{"formula": "AgSmO2", "sg": "R-3m", "xc": "PBEsol", "unit-cell volume (hexagonal axes) [Å³]": 205.3, "number of atoms in the cell": 12, "volume per atom [Å³]": 17.11}
{"formula": "PdRb2Te2", "sg": "Immm", "xc": "LDA", "unit-cell volume [Å³]": 326.7, "number of formula units Z": 2}
{"formula": "BaGe3", "sg": "P6_3/mmc", "xc": "r²SCAN+rVV10", "unit-cell volume [Å³]": 204.1, "number of formula units Z": 2}
{"formula": "Al2Ir3Mo", "sg": "P4/mmm", "xc": "r2SCAN", "unit-cell volume [Å³]": 83.10, "number of formula units Z": 1}